Computed values

TaPd6Te (No. 123) by DFT (r2SCAN) -> smallest palladium–palladium separation d_min 2.73 Å, distance between the nearest tantalum and palladium atoms 2.73 Å, distance between the nearest palladium and tellurium atoms 2.81 Å
Ga(CO3)F (No. 176) by r2SCAN+rVV10 -> mass per unit volume 3.25 g cm⁻³, ΔE vs. competing phases 18 meV atom⁻¹, E_coh per atom 5.29 eV per atom